First-principles data

r2SCAN + SOC predicts that holes in ZnSnP2 (space group P-4m2) (remark: The undoped crystal's own electrons and holes change the coefficient by 10 μV/K or more up to 10¹⁸ per cm³ at 900 K, and the second set's often at heavier doping and lower temperature too. Those values hang on the gap, and on giving electrons and holes the same relaxation time. r2SCAN usually makes a gap too narrow. HSE06 gives these bands a gap of 1.27 eV) has a Seebeck coefficient at 300 K (doping 1e+18 per cm³) of 490 μV/K, a Seebeck coefficient at 300 K (doping 1e+19 per cm³) of 299 μV/K, a Seebeck coefficient at 300 K (doping 1e+20 per cm³) of 142 μV/K and a Seebeck coefficient at 300 K (doping 1e+21 per cm³) of 43 μV/K.
HSE06 + SOC gives electron carriers in GaNbO<sub>4</sub> (space group I-4) a Seebeck coefficient at 300 K (doping 1e+18 per cm³) of -491 μV/K, a Seebeck coefficient at 300 K (doping 1e+19 per cm³) of -301 μV/K, a Seebeck coefficient at 300 K (doping 1e+20 per cm³) of -159 μV/K and a Seebeck coefficient at 300 K (doping 1e+21 per cm³) of -64 μV/K.
HSE06 + SOC predicts that p-type conduction in CaBiGaB<sub>2</sub>O<sub>7</sub> (space group Cmm2) has a Seebeck coefficient at 300 K (doping 1e+18 per cm³) of 646 μV/K, a Seebeck coefficient at 300 K (doping 1e+19 per cm³) of 448 μV/K, a Seebeck coefficient at 300 K (doping 1e+20 per cm³) of 256 μV/K and a Seebeck coefficient at 300 K (doping 1e+21 per cm³) of 100 μV/K.
r2SCAN + SOC predicts that p-type conduction in Lu<sub>3</sub>ScO<sub>6</sub> (space group R-3) (remark: The holes are so heavy that they may hop rather than move in bands, which the calculation assumes) has a Seebeck coefficient at 300 K (doping 1e+18 per cm³) of 744 μV/K, a Seebeck coefficient at 300 K (doping 1e+19 per cm³) of 546 μV/K, a Seebeck coefficient at 300 K (doping 1e+20 per cm³) of 350 μV/K and a Seebeck coefficient at 300 K (doping 1e+21 per cm³) of 164 μV/K.
r2SCAN + SOC predicts that holes in SrAgBi (space group P63/mmc) (remark: The undoped crystal's own electrons and holes change the coefficient by 10 μV/K or more up to 10¹⁹ per cm³ at 300 K, up to 10²⁰ at 600 K and up to 10²⁰ at 900 K, and the second set's often at heavier doping and lower temperature too. Those values, of which some even have their sign reversed, hang on the overlap, and on giving electrons and holes the same relaxation time. r2SCAN can close a real gap) has a Seebeck coefficient at 300 K (doping 1e+18 per cm³) of -48 μV/K and a Seebeck coefficient at 300 K (doping 1e+20 per cm³) of 40 μV/K.
r2SCAN + SOC predicts that free carriers (electrons) in Sr2MgBiP (space group Cmc21) (remark: The undoped crystal's own electrons and holes change the coefficient by 10 μV/K or more up to 10¹⁸ per cm³ at 900 K, and the second set's often at heavier doping and lower temperature too. Those values hang on the gap, and on giving electrons and holes the same relaxation time. r2SCAN usually makes a gap too narrow. HSE06 gives these bands a gap of 0.95 eV) has a Seebeck coefficient at 300 K (doping 1e+18 per cm³) of -395 μV/K, a Seebeck coefficient at 300 K (doping 1e+19 per cm³) of -205 μV/K, a Seebeck coefficient at 300 K (doping 1e+20 per cm³) of -65 μV/K and a Seebeck coefficient at 300 K (doping 1e+21 per cm³) of -24 μV/K.
r2SCAN + SOC gives p-type conduction in K<sub>3</sub>Ag<sub>3</sub>As<sub>2</sub> (space group R-3m) a Seebeck coefficient at 300 K (doping 1e+18 per cm³) of 463 μV/K, a Seebeck coefficient at 300 K (doping 1e+19 per cm³) of 273 μV/K, a Seebeck coefficient at 300 K (doping 1e+20 per cm³) of 133 μV/K and a Seebeck coefficient at 300 K (doping 1e+21 per cm³) of 69 μV/K.
HSE06 + SOC gives p-type conduction in Ba<sub>2</sub>Sn (space group Pnma) a Seebeck coefficient at 300 K (doping 1e+18 per cm³) of 407 μV/K, a Seebeck coefficient at 300 K (doping 1e+19 per cm³) of 215 μV/K, a Seebeck coefficient at 300 K (doping 1e+20 per cm³) of 67 μV/K and a Seebeck coefficient at 300 K (doping 1e+21 per cm³) of 41 μV/K.
r2SCAN + SOC predicts that holes in LiSr2SiO4F (space group P21/m) has a Seebeck coefficient at 300 K (doping 1e+18 per cm³) of 674 μV/K, a Seebeck coefficient at 300 K (doping 1e+19 per cm³) of 476 μV/K, a Seebeck coefficient at 300 K (doping 1e+20 per cm³) of 280 μV/K and a Seebeck coefficient at 300 K (doping 1e+21 per cm³) of 104 μV/K.
r2SCAN + SOC gives electrons in Pd3PtS4 (space group P42/m) (remark: The undoped crystal's own electrons and holes change the coefficient by 10 μV/K or more up to 10¹⁹ per cm³ at 300 K, up to 10²⁰ at 600 K and up to 10²⁰ at 900 K, and the second set's often at heavier doping and lower temperature too. Those values hang on the gap, and on giving electrons and holes the same relaxation time. r2SCAN usually makes a gap too narrow. HSE06 gives these bands a gap of 0.76 eV) a Seebeck coefficient at 300 K (doping 1e+18 per cm³) of -10 μV/K, a Seebeck coefficient at 300 K (doping 1e+19 per cm³) of -129 μV/K, a Seebeck coefficient at 300 K (doping 1e+20 per cm³) of -85 μV/K and a Seebeck coefficient at 300 K (doping 1e+21 per cm³) of -43 μV/K.
r2SCAN + SOC gives holes in SbSiTe3 (space group R-3) (remark: The undoped crystal's own electrons and holes change the coefficient by 10 μV/K or more up to 10¹⁸ per cm³ at 600 K and up to 10¹⁹ at 900 K, and the second set's often at heavier doping and lower temperature too. Those values hang on the gap, and on giving electrons and holes the same relaxation time. r2SCAN usually makes a gap too narrow. HSE06 gives these bands a gap of 0.66 eV) a Seebeck coefficient at 300 K (doping 1e+18 per cm³) of 463 μV/K, a Seebeck coefficient at 300 K (doping 1e+19 per cm³) of 274 μV/K, a Seebeck coefficient at 300 K (doping 1e+20 per cm³) of 118 μV/K and a Seebeck coefficient at 300 K (doping 1e+21 per cm³) of 33 μV/K.
r2SCAN + SOC gives electrons in Zn2SeS (space group P3m1) a Seebeck coefficient at 300 K (doping 1e+18 per cm³) of -271 μV/K, a Seebeck coefficient at 300 K (doping 1e+19 per cm³) of -105 μV/K and a Seebeck coefficient at 300 K (doping 1e+20 per cm³) of -28 μV/K.